{"compound": "TlUTeO6", "space_group": "Imma", "method": "DFT (r2SCAN)", "energy above the ground-state hull [meV atom⁻¹]": 31, "energy of cohesion [eV per atom]": 5.00, "mass density [g/cm3]": 7.05, "E_form (SOC) [eV per atom]": -2.000}
{"compound": "PbSbF7", "space_group": "P21, monoclinic", "method": "DFT (r2SCAN)", "cell volume per atom [Å³/atom]": 15.4}
{"compound": "Ca3Ir3Ge8", "space_group": "C2/m", "method": "DFT (r2SCAN)", "plasma frequency [eV]": 2.55, "root-mean-square Fermi velocity [×10⁵ m/s]": 4.02, "figure of merit ρ_0λ [×10⁻¹⁶ Ω m²]": 32.4, "plasma frequency along the direction where it is lowest [eV]": 2.22, "plasma frequency along the direction where it is highest [eV]": 2.89, "product of bulk resistivity and mean free path (ρ_0λ) along the optimal axis [×10⁻¹⁶ Ω m²]": 25.8}
{"compound": "SrMg2Sb2O8", "space_group": "R-3", "system": "+0.75% biaxial strain in the (0001) plane", "method": "revTPSS", "computed band gap [eV]": 2.14}
{"compound": "Sn6SeTe5", "space_group": "C2/m, monoclinic", "method": "PET-OMAD-S (machine-learned potential)", "cell volume per atom [Å³/atom]": 30.2}
{"compound": "Ca3LaNi8", "space_group": "R3m, rhombohedral", "system": "neutral calcium vacancy (V_Ca) (next to 3 Ca, 1 La and 12 Ni), 36 atoms/cell", "method": "optPBE-vdW", "density of states within about 0.4 eV of the Fermi energy [states/eV per atom]": 0.801}
{"compound": "In2Ga6Sn", "space_group": "P-3m1, trigonal", "method": "DFT (r2SCAN)", "resistivity × MFP, worst axis [×10⁻¹⁶ Ω m²]": 14.3}
{"compound": "AuCu3/Ge (111)", "method": "DFT (r2SCAN)", "interfacial energy [J/m2]": 0.74}
{"compound": "ordered Ta0.5Nb0.5W2", "space_group": "P-3m1, trigonal", "system": "zirconium replacing tantalum (Zr_Ta), 1 of 6 replaced", "method": "DFT-PBEsol", "energy of substitution [eV]": 0.65}
{"compound": "MgVSiO5", "space_group": "Cc", "system": "neutral V vacancy, 32-atom cell", "method": "DFT (r2SCAN)", "average outward breathing displacement of the defect's nearest neighbours [Å]": 0.195, "displacement d_max of the most displaced host atom [Å]": 0.714}
{"compound": "Fe (110)–tungsten carbide-type MoC (10−11) interface", "method": "r2SCAN+rVV10", "work of separation W_sep [J/m2]": 4.33, "W_adh (upper limit 2 × metal surface energy) [J/m2]": 4.33, "Young contact angle θ_Y [degrees]": 58.3, "vertical distance across the interface [Å]": 2.02}
{"compound": "CdNi2Br6", "space_group": "P-31m, trigonal", "method": "rVV10", "compression modulus [GPa]": 27}
{"compound": "Ag2ZnSnS4", "space_group": "I-4, tetragonal", "observed": "density 4.822 g/cm³ (pirquitasite, calculated from X-ray cell, X-ray diffraction)", "method": "DFT (r2SCAN)", "energy above the ground-state hull [meV atom⁻¹]": 0.0, "energy of cohesion [eV per atom]": 3.28, "mass density [g/cm3]": 4.77, "E_form (SOC) [eV per atom]": -0.496}
{"compound": "GaTaO4", "space_group": "Pna21, orthorhombic", "method": "DFT (r2SCAN)", "c-axis electron effective mass [m_0]": 0.78, "electron effective mass along a [m_0]": 1.4, "m_e* along b [m_0]": 8.1}
{"compound": "Ag2CrO4", "space_group": "Fd-3m, cubic", "system": "mobile electrons", "method": "r2SCAN with spin–orbit coupling", "remark": "The undoped crystal's own electrons and holes change the coefficient by 10 μV/K or more up to 10¹⁸ per cm³ at 900 K, and the second set's often at heavier doping and lower temperature too. Those values hang on the gap, and on giving electrons and holes the same relaxation time. r2SCAN usually makes a gap too narrow. HSE06 gives these bands a gap of 2.42 eV", "maximum power factor per unit relaxation time (PF/τ) at room temperature [×10¹⁰ W/(m K² s)]": 34, "maximum power factor per unit relaxation time (PF/τ) at 600 K [×10¹⁰ W/(m K² s)]": 51, "maximum power factor per unit relaxation time (PF/τ) at 900 K [×10¹⁰ W/(m K² s)]": 51}
{"compound": "Pm-3m TiRe(110) on Fd-3m YPt2(110)", "method": "r2SCAN+rVV10", "work of separation W_sep [J/m2]": 4.22, "smallest cross-interface atomic separation [Å]": 2.43, "contact potential [eV]": 0.333}
{"compound": "Sc2Pd3Cu", "space_group": "P-3m1", "method": "DFT (r2SCAN)", "DOS(E_F) [per eV per atom]": 0.59}
{"compound": "La3Pt2Zn4", "space_group": "C2/m", "method": "DFT (r2SCAN)", "DOS(E_F) [per eV per atom]": 0.64}
{"compound": "MgAg2In(100)", "space_group": "Fm-3m, cubic", "system": "a half layer of Ag termination above MgIn", "method": "DFT (r2SCAN)", "workfunction [eV]": 4.19}
{"compound": "Y3Ga9Al2", "space_group": "Immm, orthorhombic", "method": "DFT (r2SCAN)", "shear modulus μ [GPa]": 40.2, "E-modulus [GPa]": 103, "Poisson ratio (ν)": 0.28, "mass density [g/cm3]": 6.00, "K [GPa]": 78.8, "Ranganathan–Ostoja-Starzewski anisotropy index": 0.30}
{"compound": "VPd3Pt4", "space_group": "C2/m, monoclinic", "method": "DFT (r2SCAN)", "resistivity × MFP, worst axis [×10⁻¹⁶ Ω m²]": 15.7}
{"compound": "Sc2B2O4SeS", "space_group": "Cm, monoclinic", "system": "fixed Y2B2O4SeS cell", "method": "HSE06+BSE", "lowest direct exciton binding energy [eV]": 0.737, "lowest bright exciton energy [eV]": 2.423}
{"compound": "SrV2Al9", "space_group": "P6/mmm, hexagonal", "method": "PET-OMat-S (machine-learned potential)", "compression modulus [GPa]": 76}
{"compound": "ZrNb5In2", "space_group": "P-4m2, tetragonal", "method": "r2SCAN+rVV10", "compression modulus [GPa]": 149}
{"compound": "LiSbO3", "space_group": "Pnna, orthorhombic", "system": "mobile electrons", "method": "r2SCAN with spin–orbit coupling", "S (900 K, doping 1e+18 cm⁻³) [μV/K]": -533, "S (900 K, doping 1e+19 cm⁻³) [μV/K]": -336, "S (900 K, doping 1e+20 cm⁻³) [μV/K]": -155}
{"compound": "Lu3CuO6", "space_group": "P-1, triclinic", "system": "at T = 300 K", "method": "DFT (r2SCAN)", "phononic part of the thermal conductivity for heat flow along the crystallographic a axis [W m-1 K-1]": 8.7, "b-axis lattice thermal conductivity [W m-1 K-1]": 7.1, "lattice thermal conductivity along [001] [W m-1 K-1]": 6.4}
{"compound": "PtSn2O6", "space_group": "P42/mnm, tetragonal", "method": "r2SCAN+rVV10", "shear modulus μ [GPa]": 92, "E-modulus [GPa]": 244}
{"compound": "P21/m Ir4Si5(100) on Cmcm BaPdS2(110)", "method": "r2SCAN+rVV10 with HSE06 band edges", "remark": "this method failed a lab check: a barrier's change between two metals on one substrate", "n-type SBH [eV]": 0.15, "p-type SBH [eV]": 1.05}
{"compound": "PbInSbBr6", "space_group": "P-31c, trigonal", "method": "r2SCAN+rVV10", "average Bader volume per Pb atom [Å3]": 25.6, "average Bader volume per In atom [Å3]": 30.7, "average Bader volume per Sb atom [Å3]": 20.6, "average Bader volume per Br atom [Å3]": 40.8}
{"compound": "PbPrO2Cl", "space_group": "P21/m, monoclinic", "method": "DFT (r2SCAN)", "ΔE_f [eV per atom]": -2.50}
{"compound": "La2MnGa6", "space_group": "Fm-3m, cubic", "method": "DFT (r2SCAN)", "reflectance dip wavelength [nm]": 570, "reflectivity at the dip wavelength [%]": 53}
{"compound": "SnTeS4", "space_group": "P2/m", "method": "r2SCAN+rVV10", "ΔE_f [eV per atom]": -0.20}